Hf4S8Sb2Te3 [P3] by r2SCAN+rVV10 => total spin moment 0.00 μB/formula unit
Fe5Sn3 [P6_3/mcm] by DFT (r2SCAN) => total spin moment 8.49 μB/formula unit
Na2PdS6 [I4/m] by r2SCAN+rVV10 => total spin moment 0.00 μB/formula unit
BCPSi [P3m1] by DFT (PBE) => total spin moment 0.00 μB/formula unit
NOTiV [P4/mmm] by DFT (r2SCAN) => total spin moment 0.00 μB/formula unit
Fe4GaV3 [Pmmm] by DFT (PBEsol) (remark: another spin order may be lower) => total spin moment 1.28 μB/formula unit
Hf2AuH2 [I4/mmm] by DFT (r2SCAN) => total spin moment 0.00 μB/formula unit
Zr2TeI2 [R-3m] by optB86b-vdW => total spin moment 0.00 μB/formula unit
Sc2Se4Zn [Fd-3m] by r2SCAN+rVV10 => total spin moment 0.00 μB/formula unit
chromium(III) fluoride [I4_132] by r2SCAN+rVV10 => total spin moment 3.0 μB/formula unit
CuF2O2Sr2 [I4/mmm] by r2SCAN+rVV10 => total spin moment 0.00 μB/formula unit
KAlSiSe4 [I222] by r2SCAN+rVV10 => total spin moment 0.00 μB/formula unit
triclinic nickel metavanadate by DFT (r2SCAN) => total spin moment 2.00 μB/formula unit
CaFeNbO6Pb [F-43m] by DFT (PBE) (remark: not the ground state; doubtful) => total spin moment 4.95 μB/formula unit
GeY7 [Pnma] by DFT (r2SCAN) => total spin moment 3.63 μB/formula unit
Ba4CaCu2Fe4F28 [C2] by r2SCAN+U => total spin moment 20.00 μB/formula unit
HoY2O4I [P4/mmm] by DFT (PBEsol) (remark: another spin order may be lower) => total spin moment 4.0 μB/formula unit
Br2Ca3S2 [R-3m] by r2SCAN+rVV10 => total spin moment 0.00 μB/formula unit
vanadium monoselenide [P6_3/mmc] by DFT (r2SCAN) => total spin moment 0.00 μB/formula unit
RhAu [Fddd] by WC (remark: another spin order may be lower) => total spin moment 0.89 μB/formula unit
Ba2RuGaO6 [Fm-3m] by hybrid DFT (HSE06) (remark: not the ground state) => total spin moment 3.0 μB/formula unit
Ba2AgInTe4 [I-42m] by DFT (r2SCAN) => total spin moment 0.00 μB/formula unit
Mn5Pt2Pd3 [P2/m] by DFT (PBE) (remark: another spin order may be lower) => total spin moment 22.22 μB/formula unit
pseudo-scheelite thallium pertechnetate by DFT (r2SCAN) => total spin moment 0.00 μB/formula unit
layered LiVO2 [R-3m] by r2SCAN+U (remark: the magnetic order is undecided) => total spin moment 0.00 μB/formula unit
CsTi2Se3S [R-3m] by DFT (PBE) => total spin moment 0.00 μB/formula unit
BNb5Si2 [Fmmm] by DFT (PBE) => total spin moment 0.00 μB/formula unit
S16Ta9 [P-3m1] by r2SCAN+rVV10 => total spin moment 0.00 μB/formula unit
CuFePd4 [Cmmm] by DFT (r2SCAN) => total spin moment 4.49 μB/formula unit
Ni3O5V [P2_1/m] by r2SCAN+U => total spin moment 3.00 μB/formula unit
Cr6C [P21/m] by DFT (r2SCAN) => total spin moment 0.00 μB/formula unit
FeCoSi2 [P21] by DFT (r2SCAN) => total spin moment 1.05 μB/formula unit